First-principles data

Q: What does DFT (r2SCAN) give for CsZn2Sb2 (I4/mmm)?
A: The unit cell volume (10 atoms) is 305.1 Å³.

Task: estimate the r2SCAN+rVV10 result for Cu<sub>2</sub>Mo<sub>2</sub>S<sub>5</sub> (P2<sub>1</sub>/c, monoclinic).
Answer: unit cell volume (72 atoms) 1240 Å³

Q: What does MACE-MPA-0 (machine-learned potential) give for AuInSn (Cm, monoclinic)?
A: The unit cell volume is 459.7 Å³, the number of formula units Z is 6 and the volume per atom is 25.54 Å³.

Q: What does vdW-DF-cx give for Ga<sub>2</sub>NaTe<sub>4</sub>Tl (I422, tetragonal)?
A: The unit cell volume (Z = 2) is 466.5 Å³.

Q: What does SCAN give for Heusler AlNi<sub>2</sub>Zr?
A: The unit cell volume is 222.6 Å³ and the number of atoms in the cell is 16.

Q: What does DFT (PBEsol) give for O<sub>4</sub>S<sub>3</sub>Y<sub>4</sub> (Amm2, orthorhombic)?
A: The unit cell volume (22 atoms) is 361.2 Å³ and the volume per atom is 16.42 Å³.

Q: What does DFT (PBEsol) give for BiCdMg<sub>6</sub> (P-6m2, hexagonal)?
A: The unit cell volume (Z = 1) is 188.5 Å³.

Task: estimate the DFT-LDA result for LaMgNi<sub>2</sub>Si<sub>2</sub> (P-3m1, trigonal).
Answer: unit cell volume 97.27 Å³, number of formula units Z 1 and volume per atom 16.21 Å³

Task: estimate the DFT (r2SCAN) result for Ca2CuAlO4 (P4/mmm).
Answer: unit cell volume 100.7 Å³ and number of atoms in the cell 8

Q: What does DFT (r2SCAN) give for Pb<sub>2</sub>S<sub>3</sub>Se (Fmm2, orthorhombic)?
A: The unit cell volume (24 atoms) is 592.8 Å³.

Q: What does DFT (PBEsol) give for AuO<sub>2</sub>Sr (P4/mmm, tetragonal)?
A: The unit cell volume (4 atoms) is 59.40 Å³ and the volume per atom is 14.85 Å³.

Task: estimate the DFT (PBE) result for BRh<sub>6</sub>Y<sub>2</sub> (Fm-3m, cubic).
Answer: unit cell volume (Z = 4) 555.1 Å³